Q: What does PET-MAD-S 1.6 (machine-learned potential) give for MgZnO2 [P4/mmm] (-3% uniaxial strain along [110])?
A: The mean κ_lat (T = 300 K) is 17.62 W m-1 K-1, the lattice thermal conductivity κ⊥ (normal to c) at 300 K is 19.96 W m-1 K-1, the c-axis lattice thermal conductivity at 300 K is 12.94 W m-1 K-1 and the isotopically pure lattice thermal conductivity κ_pure at 300 K, averaged over x, y and z is 18.13 W m-1 K-1.